r2SCAN run on η-Zr3V3N finished: magnetization M = 0.01 Bohr magnetons per atom
r²SCAN+SOC run on TaW6Al [P4/mmm, No. 123] finished: electronic DOS in a window of about ±0.4 eV centered on the Fermi energy = 0.592 states/eV per atom
r²SCAN with HSE06 band edges run on Sr3Ga2P4 [C2/c, No. 15], P-on-Ga antisite (remark: further charges may be stable) finished: emission bandwidth at 300 K for electron capture by a center of charge +2 = 0.37 eV
r2SCAN run on Ti2Mn2CoIrGe2 [P-4m2, No. 115] finished: reflectance at 450 nm = 58 %, reflectance at 550 nm = 56 %, reflectance at 633 nm = 56 %, reflectance at 650 nm = 55 %